{"formula": "K₂NaRhF₆", "sg": "Fm3̄m", "xc": "PET-OMAD-S (machine-learned potential)", "unit-cell volume (40 atoms) [Å³]": 585.2}
{"formula": "Na₅InS₄", "sg": "P2₁2₁2", "xc": "r²SCAN+rVV10", "unit-cell volume [Å³]": 478.8, "number of formula units Z": 2}
{"formula": "CaCu2O2", "sg": "I41/amd", "xc": "LDA+U", "unit-cell volume (20 atoms) [Å³]": 243.4, "volume per atom [Å³]": 12.17}
{"formula": "CoNi₃Al₄", "sg": "R3", "xc": "DFT (PBE)", "unit-cell volume (hexagonal axes) [Å³]": 296.7, "number of formula units Z": 3, "volume per atom [Å³]": 12.36}
{"formula": "Mo₆RhAl", "sg": "Pm3̄", "xc": "PET-MAD-S 1.6 (machine-learned potential)", "unit-cell volume (Z = 1) [Å³]": 121.1, "volume per atom [Å³]": 15.14}
{"formula": "LaSbOSe₂", "sg": "P4/nmm", "xc": "optB86b-vdW", "unit-cell volume (Z = 2) [Å³]": 240.0, "volume per atom [Å³]": 24.00}
{"formula": "ordered Ge₀.₃₇₅Si₀.₆₂₅", "sg": "R3m", "xc": "GFN1-xTB (tight binding)", "unit-cell volume (hexagonal axes, 24 atoms) [Å³]": 546.6}
{"formula": "wolframite indium orthotantalate", "sg": "P2/c", "xc": "r²SCAN+rVV10", "unit-cell volume [Å³]": 143.9, "number of atoms in the cell": 12}
{"formula": "ScHfW₄", "sg": "F4̄3m", "xc": "SCAN", "unit-cell volume (24 atoms) [Å³]": 428.5}
{"formula": "cyanospinel zinc potassium cyanide", "xc": "optB86b-vdW", "unit-cell volume (Z = 8) [Å³]": 1942}
{"formula": "Cd4Te3Se", "sg": "Cm", "xc": "DFT (PBEsol)", "unit-cell volume [Å³]": 522.8, "number of formula units Z": 2, "volume per atom [Å³]": 32.68}
{"formula": "Ti2SiSn", "sg": "I-4m2", "xc": "DFT (PBEsol)", "unit-cell volume [Å³]": 132.2, "number of formula units Z": 2}
{"formula": "Na₅GdMo₄O₁₆", "sg": "I4₁/a", "xc": "r2SCAN meta-GGA", "unit-cell volume [Å³]": 1485, "number of formula units Z": 4, "volume per atom [Å³]": 14.28}
{"formula": "Rh3Pb4Sn3", "sg": "Im-3m", "xc": "r2SCAN meta-GGA", "unit-cell volume (Z = 4) [Å³]": 904.0, "volume per atom [Å³]": 22.60}
{"formula": "GaAl3P3As", "sg": "Amm2", "xc": "HSE06 hybrid DFT", "unit-cell volume [Å³]": 337.3, "number of formula units Z": 2}
{"formula": "SrAg₂IrF₈", "sg": "P2/m", "xc": "DFT (PBEsol)", "unit-cell volume [Å³]": 172.3, "number of formula units Z": 1}
{"formula": "GdAgGe", "sg": "P-62m", "xc": "SevenNet-0 (machine-learned potential)", "unit-cell volume [Å³]": 193.9, "number of atoms in the cell": 9, "volume per atom [Å³]": 21.54}
{"formula": "MgZnAl₄O₈", "sg": "F4̄3m", "xc": "DFT (PBE)", "unit-cell volume [Å³]": 545.7, "number of formula units Z": 4, "volume per atom [Å³]": 9.744}
{"formula": "Na2ZnSiO4", "sg": "Pc", "xc": "r2SCAN meta-GGA", "unit-cell volume (16 atoms) [Å³]": 199.4}
{"formula": "4H-tin(IV) sulfide", "xc": "r²SCAN+rVV10", "unit-cell volume [Å³]": 138.6, "number of atoms in the cell": 6}
{"formula": "WIr3", "sg": "Pmmn", "xc": "r2SCAN meta-GGA", "unit-cell volume (8 atoms) [Å³]": 115.9, "volume per atom [Å³]": 14.48}
{"formula": "2H-aluminium phosphide", "xc": "DFT (PBE)", "unit-cell volume [Å³]": 83.44, "number of formula units Z": 2}
{"formula": "TaRu₃Al₂", "sg": "P4/mmm", "xc": "HISS", "unit-cell volume (Z = 1) [Å³]": 83.54, "volume per atom [Å³]": 13.92}
{"formula": "MoSSe", "sg": "P6₃mc", "xc": "MACE-MPA-0+D3(BJ) (machine-learned potential)", "unit-cell volume [Å³]": 112.9, "number of formula units Z": 2}